Computed values

| crystal | space group | case | method | remark | result |
|---|---|---|---|---|---|
| YScO3 | #73 | V_{O} center, 16f (0.12, 0.11, 0.16) | DD-RSH-CAM | further charges may be stable | emission width at 300 K (hole capture at charge +1) 0.67 eV |
| InVO4 | #13 | lattice fixed to that of InTaO4 | HSE | - | calculated band gap 2.85 eV |
| Cd2Si2AsP3 | C2 | (001) surface, ending in half a plane of As over Cd, from the bulk band edges | HSE | - | surface electron affinity 3.22 eV |
| Li2MgSi | P-43m | - | r²SCAN | - | largest longitudinal e 0.19 C/m²; largest longitudinal d 1.5 pC/N; largest shear d 2.6 pC/N; size of hydrostatic d 0.0 pC/N; largest longitudinal g 6.4 mV m/N; largest thickness coupling k2 0.1 % |